crystal  symmetry  case  method  remark  result
γ-lithium orthothiophosphate  -  -  r²SCAN  -  rms displacement along one axis at 0 K (Li) 0.096 Å; rms displacement along one axis at 0 K (P) 0.049 Å; rms displacement along one axis at 0 K (S) 0.059 Å
Ba2HfNbN4  P4mm  -  r²SCAN  -  electrons per atom (filled shells, Ba 5p) 5.9; band centre from the Fermi level (filled shells, Ba 5p) -14.45 eV; electrons per atom (filled shells, Hf 5d) 2.2; band centre from the Fermi level (filled shells, Hf 5d) -4.79 eV; electrons per atom (filled shells, Nb 4d) 3.2; band centre from the Fermi level (filled shells, Nb 4d) -5.26 eV
LiLa2ReO6  P2_1/c  -  r²SCAN  -  rms displacement along one axis at 298 K (Li) 0.124 Å; rms displacement along one axis at 298 K (La) 0.082 Å; rms displacement along one axis at 298 K (Re) 0.065 Å; rms displacement along one axis at 298 K (O) 0.091 Å
CaMgAuIn  Cmc21  -  r²SCAN  -  field gradient Vzz (Ca) 2.53 ×10²¹ V/m²; field gradient's asymmetry (Ca) 0.60; quadrupole coupling size (Ca) 2.49 MHz; highest NQR line (Ca) 0.514 MHz; field gradient Vzz (Mg) 0.90 ×10²¹ V/m²; field gradient's asymmetry (Mg) 0.52
Nb6WPd  I4/mmm  -  r²SCAN  -  formation energy -0.05 eV per atom
Sc5GeSe5  C2/m  -  r²SCAN  -  phonon-limited resistivity at 300 K along the best direction in r2SCAN, with any correction for spin-orbit coupling 25.44 μΩ cm
MgAl2GeN4  Pmn2_1  -  evGW0  -  calculated band gap 5.68 eV
AgAuS2  C2/m  T/K = 600  r2SCAN+rVV10  -  median speed (heat carriers along the best direction) 1.8 km/s; median lifetime (heat carriers along the best direction) 1.9 ps
PbY2O2  I4/mmm  -  r²SCAN  -  reflectance (450 nm) 22 %; reflectance (550 nm) 44 %; reflectance (633 nm) 66 %; reflectance (650 nm) 67 %
Ca4OCl6  P6_3mc  -  r²SCAN  signs depend on the cell's orientation  electrons' part of the Pockels coefficient (r51) -0.06 pm/V; electrons' part of the Pockels coefficient (r33) 0.06 pm/V; electrons' part of the Pockels coefficient (r13) -0.06 pm/V
La3InSb  Fmmm  -  r2SCAN+rVV10  -  electrons per atom (filled shells, La 5d) 2.2; band centre from the Fermi level (filled shells, La 5d) -1.77 eV; electrons per atom (filled shells, La 4f) 0.2; band centre from the Fermi level (filled shells, La 4f) -1.26 eV; electrons per atom (filled shells, In 5s) 1.1; band centre from the Fermi level (filled shells, In 5s) -5.45 eV
ScZrFeRh  P4mm  -  r²SCAN  -  largest spin moment within a sphere 1.24 μB